EuZn₂SiGe (space group Cmcm) by DFT-PBEsol (remark: another spin order may be lower) -> magnetic moment per formula unit 6.91 μB
Na₂BiTi₂TaO₃F₁₂ (space group Cc) by HSEsol -> net moment per formula unit 0.00 μB
Na₂PdCuH₆ (space group Fm-3m) by DFT (r2SCAN) -> magnetic moment 0.00 μB/formula unit
NpCo₂ (space group Fd-3m) by DFT (LDA) (remark: another spin order may be lower) -> magnetic moment 1.73 μB/formula unit
Cu₂IrO₆ (space group Pnnm) by DFT (r2SCAN) -> total magnetic moment per formula unit 0.00 Bohr magnetons
ScVNb₂O₈ (space group C222) by WC (remark: another spin order may be lower) -> total magnetic moment per formula unit 1.81 Bohr magnetons
CsLuFeS₃ (space group Cmcm) by r2SCAN+rVV10 -> magnetic moment 0.00 μB/formula unit
Ruddlesden-Popper Ba2ZrO4 (space group I4/mmm) by DFT (r2SCAN) -> net magnetic moment 0.00 μB per formula unit